Compound, Symmetry, Method, Unit cell volume (Z = 24) [Å³]
orthorhombic GeO2 (germanium oxide), Fdd2, r2SCAN, 1099